Q: What does DFT-r2SCAN give for orthorhombic ordered Hf₀.₂₅Ti₀.₇₅N (Cmmm, orthorhombic)?
A: The E_form is -1.9 eV per atom.

Task: estimate the r²SCAN+rVV10 result for monoclinic IrBa₈O₂ (C2/m, monoclinic).
Answer: E_form -1.1 eV per atom

Task: estimate the DFT (LDA) result for Sc2Cu2GeSn (P3m1).
Answer: E_form -0.7 eV per atom

Q: What does DFT-r2SCAN give for orthorhombic AlNi₃Y₄ (Pmm2, orthorhombic)?
A: The E_form is -0.4 eV per atom.

Q: What does DFT-r2SCAN give for hexagonal AlPt₂Mg₃Y₃ (P6̄2m, hexagonal)?
A: The E_form is -0.7 eV per atom.

Q: What does DFT-r2SCAN give for monoclinic Ba₂P₂Se₆ (barium hexaselenodiphosphate(IV)) (P2₁/c, monoclinic)?
A: The E_form is -1.2 eV per atom.

Task: estimate the SevenNet-0 (machine-learned potential) result for trigonal Nb₂TaSi₂C₅ (P3m1, trigonal).
Answer: E_form -0.1 eV per atom

Task: estimate the r²SCAN+rVV10 result for monoclinic ScLaC₂ (C2/m, monoclinic).
Answer: E_form -0.4 eV per atom